Task: estimate the HSE06 result for Cs1 O4 Os1 (space group I41/a, no. 88).
Answer: sizes of the largest moments within atomic spheres (Os) 0.32 μB

Task: estimate the HSE06 result for Cl6 Cs2 Mg1 Mn1 (space group Fm-3m, no. 225).
Answer: sizes of the largest moments within atomic spheres (Mn) 4.51 μB

Task: estimate the HSE06 result for GaTi5S8 (space group C2/m).
Answer: sizes of the largest moments within atomic spheres (Ti) 0.67 μB

Task: estimate the HSE06 result for Na1 Nb1 Se4 Ti1 (space group Cm, no. 8).
Answer: sizes of the largest moments within atomic spheres (Nb) 0.79 μB and sizes of the largest moments within atomic spheres (Ti) 0.57 μB